First-principles data

r2SCAN gives MgZn3Se4 (P-43m) a volume of the unit cell of 188.9 Å³ and a number of atoms in the cell of 8. r2SCAN predicts that Ti$_5$NbN$_6$ (P-3m1, trigonal) has a cell volume (12 atoms) of 116.7 Å³. r2SCAN gives cubic SrF$_2$ a volume of the conventional unit cell (Z = 4) of 194.2 Å³ and a volume per atom of 16.18 Å³. r2SCAN predicts that Mn$_2$FeRh$_2$Pd$_2$Pb (Pmmn, orthorhombic) has a unit cell volume (Z = 2) of 247.8 Å³. PBE predicts that KGdIr2S6 (P4/mmm) has a unit cell volume (10 atoms) of 204.6 Å³. PBEsol gives AgTi4SnC2 (P-6m2) a conventional cell volume of 113.2 Å³ and a number of formula units Z of 1. SG4 gives BaPbF$_4$ (P4/mmm, tetragonal) a unit cell volume of 109.7 Å³ and a number of atoms in the cell of 6. PET-OMat-S+D3(BJ) (machine-learned potential) gives Ga4P2AsSb (Pm) a volume of the unit cell of 183.5 Å³ and a number of atoms in the cell of 8.